According to r2SCAN, rhombohedral Ca$_2$Ni$_{15}$Zn$_2$ (R-3m) has an EFG tensor eigenvalue V$_{zz}$ for Ca of 1.98 ×10²¹ V/m², a quadrupole asymmetry parameter for calcium of 0.00, a Ca quadrupolar coupling constant C$_Q$ (absolute value) of 1.95 MHz, a highest-frequency Ca NQR line of 0.419 MHz, an EFG tensor eigenvalue V$_{zz}$ for Zn of 4.40 ×10²¹ V/m² and a quadrupole asymmetry parameter for zinc of 0.00.

At the r2SCAN level, hexagonal Ti$_4$AlC$_2$Te (P-6m2) shows a ρ of 5.271 g cm⁻³, an average nearest-neighbor distance of 2.329 angstrom, a lattice constant a of 3.209 angstrom, a c lattice constant of 13.07 angstrom and a Te-site bond length averaged over the 6 nearest neighbours of 2.801 angstrom.

According to HSE06, electrons trapped by the film itself in amorphous ZrO2 (mean over sites) (remark: this method failed its lab check; a learned potential made the glass) has an effective correlation energy U for charge state -1 of 0.14 eV.

At the PBEsol level, tetragonal Ta$_2$Ru (I4/mmm) shows an electronic density of states near the Fermi level (within about 0.2 eV) of 0.882 states/eV per atom, an average electron speed at the Fermi level of 3.890 10⁵ m/s, a modulus of rigidity (Hill average) of 79.36 GPa, a Hill Young's modulus E$_H$ of 215.8 GPa, an elastic stiffness c11 of 327.5 GPa and an elastic stiffness c12 of 268.7 GPa.